r2SCAN meta-GGA run on CdZnO2 (space group R3m) finished: cell volume (hexagonal axes, 12 atoms) = 168.3 Å³, volume per atom = 14.02 Å³